DFT results

r2SCAN meta-GGA gives bcc metallic lithium (under biaxial strain of -2.25% in the (111) plane, other dimensions fixed) an electron-phonon resistivity at 300 K of 10.3 μΩ·cm. As measured, unstrained Li (Im-3m) has a resistivity of 8.55 μΩ cm (273 K, conductivity).
r2SCAN meta-GGA predicts that PbF3 (space group P1, No. 1) has a formation enthalpy of -2.29 eV/atom.